DFT results

According to r2SCAN+rVV10, NaTlZnCl4 (P2_1/m) has a calculated smallest direct gap including spin–orbit coupling (SOC) of 4.51 eV.